Task: estimate the r²SCAN result for BaY2WTe6 (P-1).
Answer: conventional cell volume 2939 Å³, number of atoms in the cell 80 and volume per atom 36.74 Å³

Task: estimate the r²SCAN result for ZrIrSn (P-62m).
Answer: conventional cell volume (9 atoms) 173.7 Å³ and volume per atom 19.30 Å³

Task: estimate the PET-MAD-S 1.6 (machine-learned potential) result for TiHfCN (P4/mmm).
Answer: conventional cell volume (4 atoms) 44.02 Å³

Q: What does PBEsol give for Pb2AsNbO6 (Pmm2)?
A: The conventional cell volume is 144.1 Å³ and the number of atoms in the cell is 10.

Q: What does r²SCAN give for Zr (Fm-3m)?
A: The conventional cell volume (4 atoms) is 93.53 Å³.

Task: estimate the r²SCAN result for CuSi2 (I4/mcm).
Answer: conventional cell volume 163.8 Å³, number of formula units Z 4 and volume per atom 13.65 Å³

Q: What does HSE06 give for Sc3Pd4Zn2 (C2/m)?
A: The conventional cell volume is 306.3 Å³ and the number of formula units Z is 2.

Q: What does MACE-MPA-0+D3(BJ) (machine-learned potential) give for carbon dioxide-III (Cmce)?
A: The conventional cell volume is 202.0 Å³ and the number of formula units Z is 4.

Task: estimate the PBEsol result for In3Bi3Se7S (R3m).
Answer: conventional cell volume (hexagonal axes) 1239 Å³ and number of formula units Z 3

Task: estimate the GFN1-xTB (tight binding) result for SnGe3 (P3m1).
Answer: conventional cell volume 104.6 Å³ and number of formula units Z 1

Task: estimate the CHGNet 0.3.0 (machine-learned potential) result for Cu3Te (Pm-3m).
Answer: conventional cell volume 61.42 Å³ and number of atoms in the cell 4

Task: estimate the r2SCAN+rVV10 result for NbVO2F6 (Amm2).
Answer: conventional cell volume (20 atoms) 247.0 Å³

Q: What does r²SCAN give for Pt3ZrO (Pm-3m)?
A: The conventional cell volume (Z = 1) is 79.06 Å³.

Task: estimate the PBE+U result for InSbNi2O6 (R3).
Answer: conventional cell volume (hexagonal axes, Z = 3) 343.8 Å³

Q: What does PBEsol give for HfSiO4 (Cmmm)?
A: The conventional cell volume is 121.9 Å³, the number of atoms in the cell is 12 and the volume per atom is 10.16 Å³.

Q: What does PBEsol give for SrLaTi2O6 (I-42m)?
A: The conventional cell volume (20 atoms) is 236.7 Å³.

Task: estimate the PET-OMat-S (machine-learned potential) result for CuAl2-type Ta2Ni (I4/mcm).
Answer: conventional cell volume (12 atoms) 187.5 Å³

Q: What does MACE-MPA-0 (machine-learned potential) give for SnGeO4 (Cmmm)?
A: The conventional cell volume (12 atoms) is 133.5 Å³.

Q: What does WC give for MgRh2Si (Fm-3m)?
A: The conventional cell volume (16 atoms) is 212.7 Å³.

Task: estimate the PET-MAD-S 1.6+D3(BJ) (machine-learned potential) result for Cs2PbZnF6 (Fm-3m).
Answer: conventional cell volume (Z = 4) 717.3 Å³ and volume per atom 17.93 Å³

Task: estimate the PBE result for o-hafnium dioxide (Pca21).
Answer: conventional cell volume (12 atoms) 135.0 Å³

Q: What does PET-OMAD-S (machine-learned potential) give for Cd3SSeTe (Imm2)?
A: The conventional cell volume (Z = 2) is 276.6 Å³.

Task: estimate the PBEsol result for La2NiCd4Ge2 (I4/mmm).
Answer: conventional cell volume 405.2 Å³ and number of atoms in the cell 18

Q: What does r²SCAN give for La6ZnCuAl6Si4 (P-62m)?
A: The conventional cell volume is 401.1 Å³ and the number of formula units Z is 1.

Q: What does r2SCAN+U give for iron(III) phosphate (FePO4) (I-4)?
A: The conventional cell volume (Z = 2) is 199.2 Å³ and the volume per atom is 16.60 Å³.

Q: What does PBEsol give for hcp metallic rhodium (P63/mmc)?
A: The conventional cell volume (2 atoms) is 27.17 Å³.

Task: estimate the r²SCAN result for Fe6GaSn (P-6m2).
Answer: conventional cell volume 105.7 Å³ and number of atoms in the cell 8

Task: estimate the r²SCAN result for BaZn(BO3)F (P-6).
Answer: conventional cell volume (Z = 1) 95.27 Å³

Task: estimate the PBEsol result for aluminium (Al) (R-3m).
Answer: conventional cell volume (hexagonal axes, 9 atoms) 146.6 Å³ and volume per atom 16.29 Å³

Task: estimate the r²SCAN result for Sc3Ru2Ge3 (Cmcm).
Answer: conventional cell volume (Z = 4) 565.8 Å³

Q: What does PBEsol give for LaPtAl2 (Cmcm)?
A: The conventional cell volume (Z = 4) is 338.9 Å³.

Task: estimate the PET-OMat-S (machine-learned potential) result for MnAu2 (I4/mmm).
Answer: conventional cell volume (Z = 2) 101.3 Å³